compound; symmetry; method; result
cubic PbCu₂₆; #225; GGA-PBEsol; "conventional cell volume 1278 Å³; number of atoms in the cell 108; volume per atom 11.83 Å³"
orthorhombic Au₂Rb₂SeS; #38; r2SCAN+rVV10; "volume of the conventional unit cell 360.8 Å³; number of formula units Z 2; volume per atom 30.07 Å³"
TiNbCr4; F-43m; DFT-LDA; unit cell volume (24 atoms) 308.8 Å³
monoclinic In₃AlGe₂S₂; #5; MACE-MPA-0 (machine-learned potential); "unit cell volume 429.9 Å³; number of atoms in the cell 16; volume per atom 26.87 Å³"
monoclinic WGeSi; #12; PET-OMAD-S (machine-learned potential); "unit cell volume 339.5 Å³; number of atoms in the cell 24"
tetragonal Al₃CuRu₂; #123; PET-MAD-S 1.6 (machine-learned potential); volume of the unit cell (Z = 1) 78.88 Å³
orthorhombic Ni₆CuNb; #65; HSE; cell volume (Z = 2) 182.5 Å³
hexagonal barium chloride (BaCl₂); #189; SevenNet-l3i5 (machine-learned potential); volume of the unit cell (9 atoms) 273.5 Å³
tetragonal In₇Ir₂Ca; #139; r²SCAN; unit cell volume (Z = 2) 455.5 Å³
rhombohedral copper chromium diselenide (CuCrSe₂); #160; SevenNet-l3i5 (machine-learned potential); unit cell volume (hexagonal axes, 12 atoms) 233.4 Å³
α-bismuth triborate; -; r²SCAN; "unit cell volume 227.4 Å³; number of formula units Z 2; volume per atom 11.37 Å³"
triclinic SnGeSi₂O₈; #1; PET-OMAD-S (machine-learned potential); "unit-cell volume (12 atoms) 212.7 Å³; volume per atom 17.73 Å³"
Ba2CrSbO6; Fm-3m; PBE0; "cell volume (40 atoms) 519.2 Å³; volume per atom 12.98 Å³"
ScNbRuIn; P4mm; GGA-PBEsol; unit-cell volume (4 atoms) 72.74 Å³
orthorhombic titanium monoboride (TiB); #62; CHGNet 0.3.0 (machine-learned potential); "volume of the unit cell 85.78 Å³; number of formula units Z 4"
trigonal GeTa₂C₂Sn; #156; GGA-PBE; unit cell volume (6 atoms) 104.9 Å³
tetragonal PaLaSe₄; #123; r2SCAN+rVV10; cell volume (6 atoms) 164.4 Å³
monoclinic CsTa₂O₆H; #9; r²SCAN; "unit-cell volume (Z = 4) 593.6 Å³; volume per atom 14.84 Å³"
orthorhombic chromium dioxide (CrO₂); #62; HSE; "cell volume 124.9 Å³; number of atoms in the cell 12"
tetragonal Fe₅AsTe₃; #99; r²SCAN; cell volume V (Z = 1) 186.5 Å³
orthorhombic RhGe₂; #64; r²SCAN; "unit-cell volume (Z = 8) 389.8 Å³; volume per atom 16.24 Å³"
trigonal HfTeSe; #156; r2SCAN+rVV10; "unit cell volume (3 atoms) 84.18 Å³; volume per atom 28.06 Å³"
tetragonal Sr₂SbNbO₆; #123; PET-OMat-S (machine-learned potential); "unit-cell volume 146.6 Å³; number of atoms in the cell 10"
K2CdI4; P21/m; r2SCAN+rVV10; "cell volume 585.3 Å³; number of formula units Z 2"